Computed values

Zn3Sn2O7 (space group Cmc21, orthorhombic); DFT (r2SCAN); specific heat at constant volume at 298 K 0.428 J/(g K)
HfFeRuGe (space group F-43m); DFT (r2SCAN); specific heat at constant volume at 298 K 0.227 J/(g K)
Mg2Al2Se3S2 (space group P-3m1); r²SCAN+rVV10; specific heat at constant volume at 298 K 0.496 J/(g K)
SrGa2P2 (space group P63/mmc, hexagonal); DFT (r2SCAN); specific heat at constant volume at 298 K 0.395 J/(g K)
AgHg2GaS4 (space group I-42m, tetragonal); DFT (r2SCAN); specific heat at constant volume at 298 K 0.262 J/(g K)
TlFe3(SO4)2(OH)6 (space group R-3m, rhombohedral); r²SCAN+U; specific heat at constant volume at 298 K 0.592 J/(g K)
Sr4PdO6 (space group R-3c, rhombohedral); DFT (r2SCAN); specific heat at constant volume at 298 K 0.417 J/(g K)
BiCrO4F (space group C2/m, monoclinic); DFT (r2SCAN); specific heat at constant volume at 298 K 0.392 J/(g K)
CoFeF4 (space group P21/c, monoclinic); r²SCAN+U; specific heat at constant volume at 298 K 0.673 J/(g K)
monoclinic ScOF; DFT (r2SCAN); specific heat at constant volume at 298 K 0.730 J/(g K)
NaCeSe2 (space group R-3m); r²SCAN+rVV10; specific heat at constant volume at 298 K 0.301 J/(g K)
Fe2P-type BaCl2; r²SCAN+rVV10; specific heat at constant volume at 298 K 0.347 J/(g K)